Computed values

PBEsol run on NaAg4Br5 (I4/mmm) finished: volume = 23 Å^3/atom
r²SCAN run on Sc2Si3 (Fdd2) finished: stiffness matrix element C11 = 212 GPa, stiffness matrix element C12 = 59.9 GPa, stiffness matrix element C13 = 67.0 GPa, stiffness matrix element C22 = 179 GPa, stiffness matrix element C23 = 80.0 GPa, stiffness matrix element C33 = 169 GPa
r2SCAN+rVV10 with HSE06 band edges run on ZnTe (P63mc), interstitial Zn (remark: further charges may be stable) finished: zero-phonon line (ZPL) for electron capture at q = +1 = 1.31 eV, relaxation energy for electron capture in charge state +1 = 0.15 eV, average phonon energy ⟨ħω⟩ for electron trapping at a defect of charge +1 = 19 meV, lower bound on the electron–phonon coupling strength (Huang–Rhys S) for electron capture at defect charge +1 = 7.8, classical electron capture barrier for charge state +1 = 2.25 eV, peak emission energy E_em for electron capture at charge +1 (if radiative) = 1.16 eV
r2SCAN+rVV10 run on Cs2NbBr2Cl4 (I4/mmm) finished: saturation magnetisation μ_0M_s = 0.041 T
r2SCAN+rVV10 run on Ba4TeSeS2 (P2/m), at 300 K finished: upper cut-off frequency enclosing 50% of the integrated spectral thermal conductivity κ(ω) = 37 cm^-1, upper cut-off frequency enclosing 90% of the integrated spectral thermal conductivity κ(ω) = 83 cm^-1
r²SCAN run on TiWN2 (P4/mmm) finished: theoretical density = 11.01 g/cc, cohesive energy = 6.45 eV/atom, total density of states (TDOS) at E_F = 0.50 per eV per atom
r2SCAN+U run on In2CrSbO8 (Cmmm) finished: energy above the convex hull = 103 meV per atom, theoretical density = 6.30 g/cc, heat of formation with spin-orbit effects included = -1.728 eV/atom
r²SCAN run on Co6RhPd (Fm-3m) finished: rigidity modulus = 89 GPa, E = 234 GPa